At the DFT (r2SCAN) level, Ga2TeSe2 [Cm] (remark: doubtful: it includes the strain energy of another functional's geometry) shows an energy of mixing from Ga2Se3 and Ga2Te3 in the C2/m structure of 17.28 meV/atom.